trigonal GeBi3SbSe7 [P3m1, trigonal] was studied in DFT-LDA, where its cell volume V (12 atoms) equals 309.7 Å³ and its volume per atom equals 25.81 Å³.

monoclinic CrFe2As6 [P2/m, monoclinic] was studied in r2SCAN meta-GGA, where its cell volume V equals 288.5 Å³ and its number of formula units Z equals 2.